Computed values

In2GaBi3 (I-4m2) by LDA → unit cell volume (12 atoms) 414.5 Å³, volume per atom 34.54 Å³
Tc7U4Si6 (Im-3m) by r²SCAN → unit cell volume 551.1 Å³, number of atoms in the cell 34
In2AlP2Sb (Imm2) by LDA → unit cell volume 310.1 Å³, number of formula units Z 2
Hf3NbPt4Ge4 (Pm) by r²SCAN → unit cell volume (Z = 1) 198.5 Å³
Zn3STe2 (P1) by PET-OMat-S (machine-learned potential) → unit cell volume 284.1 Å³, number of formula units Z 2
VMg2BiO6 (Pnma) by r2SCAN+rVV10 → unit cell volume 520.8 Å³, number of atoms in the cell 40
ordered Mg0.5Zn0.5O (P-4m2) by GGA-PBEsol → unit cell volume 47.28 Å³, number of atoms in the cell 4
Cr3S4 (P63/m) by r²SCAN → unit cell volume (Z = 2) 258.4 Å³, volume per atom 18.46 Å³
ordered Cd0.6Hg0.4Se (I-4m2) by GGA-PBEsol → unit cell volume (20 atoms) 568.3 Å³, volume per atom 28.41 Å³
ordered Ge0.5Si0.5C (P-4m2) by GGA-PBE → unit cell volume 45.28 Å³, number of atoms in the cell 4
Sn2Al2AgLiSe8 (Imm2) by r²SCAN → unit cell volume 662.2 Å³, number of formula units Z 2, volume per atom 23.65 Å³
silicon dioxide (SiO2) (I-42d) by PET-OMAD-S+D3(BJ) (machine-learned potential) → unit cell volume 173.4 Å³, number of formula units Z 4